At the Meep, on r²SCAN+rVV10 level, La6Ge2AsTe3 (space group C2/m, monoclinic) shows a wire-grid polarizer extinction ratio at 365 nm of 18.9 dB and a WGP transmission T (λ = 365 nm) of 69 %.

At the Meep, on r²SCAN level, FeCo4Al (space group C2/m) shows a wire-grid polarizer extinction ratio at 365 nm of 30.2 dB and a WGP transmission T (λ = 365 nm) of 67 %.

According to Meep, on r²SCAN, lautite (CuAsS) has a wire-grid polarizer extinction ratio at 365 nm of 28.7 dB and a WGP transmission T (λ = 365 nm) of 65 %.